crystal; symmetry; functional; binding energy E_bind of the lowest momentum-direct exciton [eV]; spectral position of the lowest-energy bright exciton [eV]; refractive index at 589 nm including excitonic effects
Al2Ti2O7; C2/m, No. 12; HSE06+BSE; 1.165; 3.749; 2.057